DFT results

Compound, Space group, Case, Method, Median energy of the optical transitions [eV]
GeSeS, Pmmn, 4 + 4 superlattice, r²SCAN, 5.609